crystal & space group & case & theory & remark & result \\
\hline
Mn$_{2}$Cm$_{2}$O$_{7}$ & Fd$\bar{3}$m & - & r²SCAN+U & - & D(E$_{F}$) with spin-orbit interaction 0.05 per eV per atom \\
MgY2Cu & Cmmm & - & r²SCAN+rVV10 & - & volume 24.2 Å3/atom \\
C$_{15}$H$_{18}$N$_{2}$ & P$\bar{1}$ & - & r²SCAN+rVV10 & - & C$_{44}$ 9.5 GPa; C$_{55}$ 4.9 GPa; C$_{66}$ 2.1 GPa; C$_{14}$ -0.5 GPa; C$_{15}$ -3.3 GPa; C$_{16}$ -1.9 GPa \\
BeHgSe$_{2}$ & Pna2$_{1}$ & - & DFT (r2SCAN) & - & piezoelectric stress coefficient e$_{33}$ maximized over crystal orientation 0.15 C/m²; maximum longitudinal piezoelectric coefficient d$_{33}$* 2.6 pC/N; max. piezo charge constant d (shear mode) 6.1 pC/N; hydrostatic d coefficient magnitude 0.9 pC/N; largest longitudinal open-circuit electric field per unit uniaxial stress 20.6 mV m/N; square of the maximum thickness-mode electromechanical coupling factor 0.2 % \\
Ga$_{2}$In$_{6}$Mg$_{3}$ & I4/mmm & - & DFT (r2SCAN) & - & DOS at E$_{F}$ 0.31 per eV per atom \\
amorphous aluminum-silicon-oxygen (25 at.% Al, 12.5 at.% Si and 62.5 at.% O) & - & K in an interstitial position (K$_\text{i}$) & hybrid DFT (HSE06) & this method failed its lab check; a learned potential made the glass; HSE06 spreads holes too much in silica; the carrier often lies away from the defect & standard deviation of the thermodynamic transition level ε(+1/0) with respect to the VBM, over sites 0.07 eV \\
Zn$_{5}$Ag$_{7}$La & Imm2 & - & DFT (r2SCAN) & - & electric field gradient V$_{zz}$ at La 2.70 ×10²¹ V/m²; η$_{Q}$(La) 0.54; absolute value of eQV_zz/h at the lanthanum nucleus 13.4 MHz; highest nuclear quadrupole resonance frequency of lanthanum 2.79 MHz \\
Ti4Sn2CP & P-3m1 & - & DFT (r2SCAN) & - & volume 16.3 Å3/atom \\